First-principles data

## TiTeS in P-3m1
vdW-DF3-opt2 results
formation energy from the elements: -1.0 eV per atom

## SnSi<sub>3</sub> in P-4m2
DFT (PBEsol) results
crystal density: 3.627 g/cm³
⟨d<sub>NN</sub>⟩: 2.432 Å
lattice constant a: 4.024 Å
lattice parameter c: 5.738 Å
mean distance between the tin site and the 4 closest atoms: 2.556 Å

## UOF<sub>4</sub> in R3m
r2SCAN meta-GGA results
crystal density: 5.63 g/cm³
energy relative to competing phases: 27 meV atom⁻¹
cohesive energy: 5.43 eV per atom

## KCuC<sub>2</sub>N<sub>2</sub> in R-3m
r2SCAN meta-GGA results
theoretical E<sub>g</sub>: 3.3 eV

## BaAl6Ge2 in P4/mmm
DFT (PBEsol) results
crystal density: 4.11 g/cm³
total DOS at the Fermi energy: 0.42 per eV per atom

## SrBaO<sub>2</sub> in R-3m
HSE06 hybrid DFT results
theoretical E<sub>g</sub>: 4.0 eV

## Ba5Hg3Pb3 in P-6m2
DFT (PBE) results
theoretical E<sub>g</sub>: 0.0 eV

## GaBPSb in P3m1, (0001) biaxial strain, ε = +4.5%
r2SCAN meta-GGA results
strain energy per atom: 52.04 meV atom⁻¹
average in-plane normal stress (+ tensile, − compressive): 8.816 GPa

## In4PAs3 in Amm2
PW91 results
atomic volume: 29 Å^3/atom

## PtRhRu<sub>2</sub> in P4mm
r2SCAN meta-GGA results
lowest optical phonon frequency at Γ (imaginary shown as negative): 111.3 cm⁻¹

## K2Fe5O10 in R3
r²SCAN+U results
formation energy from the elements: -1.5 eV per atom

## Rb2TlSn3F9 in P31m
DFT (PBEsol) results
crystal density: 5.33 g/cm³